r2SCAN with HSE06's shift gives amorphous Se$_{0.4}$Ge$_{0.3}$Si$_{0.3}$ (remark: a learned potential made the glass; this method failed a lab check: Tauc gap, between like materials) a theoretical E$_{Tauc}$ of 1.223 eV.